DFT results

compound, space group, functional, result
TiRuNiAl, P4mm, PET-OMat-S (machine-learned potential), unit cell volume (4 atoms) 54.22 Å³; volume per atom 13.55 Å³
Rb2UO4, I4/mmm, DFT-r2SCAN, conventional cell volume (Z = 2) 265.0 Å³; volume per atom 18.93 Å³
In2(NH2)S2F, C2/m, HSE06+D3, cell volume 469.4 Å³; number of atoms in the cell 32
K5H4Cl, R-3m, PET-MAD-S 1.6 (machine-learned potential), "unit-cell volume (hexagonal axes, Z = 3) 730.3 Å³"
Zr3Ti2Ag, P4/mmm, DFT-PBEsol, unit cell volume 116.5 Å³; number of formula units Z 1
ZrAgIn, F-43m, DFT-r2SCAN, volume of the unit cell (12 atoms) 271.0 Å³
Co3NiCu3Zn, P-6m2, PET-OMat-S (machine-learned potential), unit cell volume 92.24 Å³; number of atoms in the cell 8
AgPdBr5, C2/c, r2SCAN+rVV10, conventional cell volume 753.2 Å³; number of atoms in the cell 28; volume per atom 26.90 Å³
ScTaO4, P-4m2, DFT-r2SCAN, unit-cell volume (Z = 1) 63.08 Å³
AgAu2InSb2, P-4m2, WC, volume of the unit cell (6 atoms) 143.0 Å³; volume per atom 23.83 Å³
Y3PdAl5, P-62m, PET-MAD-S 1.6 (machine-learned potential), unit cell volume 185.7 Å³; number of formula units Z 1
Al4As3N, P-43m, DFT-r2SCAN, unit cell volume (8 atoms) 151.4 Å³; volume per atom 18.93 Å³